{"compound": "weissbergite (thallium antimony disulfide)", "method": "r2SCAN+rVV10", "gap slope with pressure [meV/GPa]": -162, "calculated gap slope with log volume [eV]": 4.16, "calculated least direct gap slope with log volume [eV]": 3.95, "hydrostatic bulk modulus [GPa]": 25.6}
{"compound": "SrGaF5", "space_group": "C2/c, No. 15", "method": "r2SCAN", "gap slope with pressure [meV/GPa]": 73.3, "calculated gap slope with log volume [eV]": -5.04, "calculated least direct gap slope with log volume [eV]": -5.04, "hydrostatic bulk modulus [GPa]": 68.8}
{"compound": "C10H12S4", "space_group": "P-1, No. 2", "method": "r2SCAN+rVV10", "gap slope with pressure [meV/GPa]": -57.2, "calculated gap slope with log volume [eV]": 0.69, "calculated least direct gap slope with log volume [eV]": 0.68, "hydrostatic bulk modulus [GPa]": 12.1}
{"compound": "Bi2ZnS4", "space_group": "C2/m, No. 12", "method": "r2SCAN", "gap slope with pressure [meV/GPa]": -66.4, "calculated gap slope with log volume [eV]": 2.07, "calculated least direct gap slope with log volume [eV]": 2.38, "hydrostatic bulk modulus [GPa]": 31.2}
{"compound": "WOF4", "space_group": "I4", "method": "r2SCAN+rVV10", "gap slope with pressure [meV/GPa]": -54.3, "calculated gap slope with log volume [eV]": 1.08, "calculated least direct gap slope with log volume [eV]": 0.49, "hydrostatic bulk modulus [GPa]": 19.9}
{"compound": "SrAg2SiSe3S", "space_group": "P1, No. 1", "method": "r2SCAN+rVV10", "gap slope with pressure [meV/GPa]": -29.8, "calculated gap slope with log volume [eV]": 1.33, "calculated least direct gap slope with log volume [eV]": 1.96, "hydrostatic bulk modulus [GPa]": 44.7}
{"compound": "C14H16N2O6Zn", "space_group": "P21/c, No. 14", "method": "r2SCAN+rVV10", "gap slope with pressure [meV/GPa]": -27.3, "calculated gap slope with log volume [eV]": 0.51, "calculated least direct gap slope with log volume [eV]": 0.41, "hydrostatic bulk modulus [GPa]": 18.6}
{"compound": "RbAu(SO4)2", "space_group": "P-1, No. 2", "method": "r2SCAN", "gap slope with pressure [meV/GPa]": -7.6, "calculated gap slope with log volume [eV]": 0.16, "calculated least direct gap slope with log volume [eV]": -0.09, "hydrostatic bulk modulus [GPa]": 20.5}
{"compound": "Ca2AlF8", "space_group": "C2/m, No. 12", "method": "r2SCAN", "gap slope with pressure [meV/GPa]": -40.2, "calculated gap slope with log volume [eV]": 2.75, "calculated least direct gap slope with log volume [eV]": 2.75, "log moment slope with log volume": 0.02, "hydrostatic bulk modulus [GPa]": 68.3}
{"compound": "PdSi3P2", "space_group": "P1", "method": "r2SCAN", "gap slope with pressure [meV/GPa]": 0.9, "calculated gap slope with log volume [eV]": -0.11, "calculated least direct gap slope with log volume [eV]": -3.21, "hydrostatic bulk modulus [GPa]": 116}
{"compound": "Tm2S3", "space_group": "Pnma", "method": "r2SCAN", "remark": "4f levels left out", "gap slope with pressure [meV/GPa]": -42.5, "calculated gap slope with log volume [eV]": 3.74, "calculated least direct gap slope with log volume [eV]": 3.74, "hydrostatic bulk modulus [GPa]": 88.0}
{"compound": "YPTeS3", "space_group": "P-1, No. 2", "method": "r2SCAN+rVV10", "gap slope with pressure [meV/GPa]": -328, "calculated gap slope with log volume [eV]": 4.07, "calculated least direct gap slope with log volume [eV]": 3.94, "hydrostatic bulk modulus [GPa]": 12.4}
{"compound": "Ni2Fe3Nb(PO4)6", "space_group": "R3, No. 146", "method": "r2SCAN+U", "gap slope with pressure [meV/GPa]": 25.5, "calculated gap slope with log volume [eV]": -3.54, "calculated least direct gap slope with log volume [eV]": -3.54, "log moment slope with log volume": 0.02, "hydrostatic bulk modulus [GPa]": 139}
{"compound": "Sr2NF", "space_group": "R-3m", "method": "r2SCAN", "gap slope with pressure [meV/GPa]": 71.9, "calculated gap slope with log volume [eV]": -4.30, "calculated least direct gap slope with log volume [eV]": -4.47, "hydrostatic bulk modulus [GPa]": 59.8}
{"compound": "LaTiNbO6", "space_group": "P-31c, No. 163", "method": "r2SCAN", "gap slope with pressure [meV/GPa]": 5.6, "calculated gap slope with log volume [eV]": -0.79, "calculated least direct gap slope with log volume [eV]": -1.14, "hydrostatic bulk modulus [GPa]": 141}
{"compound": "La2ScRhO6", "space_group": "P21/c, No. 14", "method": "r2SCAN", "gap slope with pressure [meV/GPa]": 17.2, "calculated gap slope with log volume [eV]": -3.08, "calculated least direct gap slope with log volume [eV]": -3.02, "hydrostatic bulk modulus [GPa]": 179}
{"compound": "magnesium imide", "space_group": "P6/m, No. 175", "method": "r2SCAN", "gap slope with pressure [meV/GPa]": 56.7, "calculated gap slope with log volume [eV]": -2.92, "calculated least direct gap slope with log volume [eV]": -3.41, "hydrostatic bulk modulus [GPa]": 51.4}
{"compound": "CsRb2Au3Sb2", "space_group": "R-3m, No. 166", "method": "r2SCAN+rVV10", "gap slope with pressure [meV/GPa]": -88.8, "calculated gap slope with log volume [eV]": 1.93, "calculated least direct gap slope with log volume [eV]": 0.31, "hydrostatic bulk modulus [GPa]": 21.8}
{"compound": "LiCaCoF6", "space_group": "C2/c", "method": "r2SCAN+U", "gap slope with pressure [meV/GPa]": 2.6, "calculated gap slope with log volume [eV]": -0.18, "calculated least direct gap slope with log volume [eV]": -0.18, "log moment slope with log volume": 0.01, "hydrostatic bulk modulus [GPa]": 69.3}
{"compound": "BiIn2S4", "space_group": "P4/nnc, No. 126", "method": "r2SCAN+rVV10", "gap slope with pressure [meV/GPa]": -2.2, "calculated gap slope with log volume [eV]": 0.05, "calculated least direct gap slope with log volume [eV]": -0.95, "hydrostatic bulk modulus [GPa]": 21.5}
{"compound": "LaAuSnTe3", "space_group": "P21/m, No. 11", "method": "r2SCAN+rVV10", "gap slope with pressure [meV/GPa]": -171, "calculated gap slope with log volume [eV]": 6.39, "calculated least direct gap slope with log volume [eV]": 2.26, "hydrostatic bulk modulus [GPa]": 37.4}
{"compound": "C8H6N6NiZn", "space_group": "C2/c", "method": "r2SCAN+rVV10", "gap slope with pressure [meV/GPa]": -3.7, "calculated gap slope with log volume [eV]": 0.05, "calculated least direct gap slope with log volume [eV]": 0.02, "hydrostatic bulk modulus [GPa]": 14.7}
{"compound": "CdInSbSe", "space_group": "R3m, No. 160", "method": "r2SCAN+rVV10", "gap slope with pressure [meV/GPa]": 36.8, "calculated gap slope with log volume [eV]": -1.77, "calculated least direct gap slope with log volume [eV]": -1.77, "hydrostatic bulk modulus [GPa]": 48.1}
{"compound": "Na2Hg(CO3)2", "space_group": "R-3", "method": "r2SCAN", "gap slope with pressure [meV/GPa]": 59.1, "calculated gap slope with log volume [eV]": -3.73, "calculated least direct gap slope with log volume [eV]": -2.62, "hydrostatic bulk modulus [GPa]": 63.0}